First-principles data

According to AM05, AlGaTe2 (aluminum gallium telluride) [P4/mmm, No. 123] has a cell volume V of 97.04 Å³, a number of formula units Z of 1 and a volume per atom of 24.26 Å³.
At the optB86b-vdW level, CsVN2 [Fd-3m] shows a cell volume V (32 atoms) of 581.3 Å³ and a volume per atom of 18.16 Å³.
According to r2SCAN meta-GGA, BeAg2SnSe4 (beryllium silver tin selenide) [I-4, No. 82] has a cell volume V of 392.1 Å³ and a number of formula units Z of 2.
According to DFT-LDA, ZrRh3B (zirconium rhodium boride) [Pm-3m, No. 221] has a cell volume V of 67.32 Å³ and a number of atoms in the cell of 5.
According to PET-OMat-S (machine-learned potential), MoAs2 [C2/m] has a cell volume V (12 atoms) of 206.1 Å³ and a volume per atom of 17.18 Å³.
According to mBEEF, V2PdN (vanadium palladium nitride) [P6_3/mmc, No. 194] has a cell volume V of 91.53 Å³ and a number of atoms in the cell of 8.
According to GFN1-xTB (tight binding), Si3C4 [C2/m] has a cell volume V of 295.4 Å³ and a number of atoms in the cell of 28.
At the OFR2 level, intermetallic AuIn [P4/nmm, No. 129] shows a cell volume V (4 atoms) of 85.11 Å³ and a volume per atom of 21.28 Å³.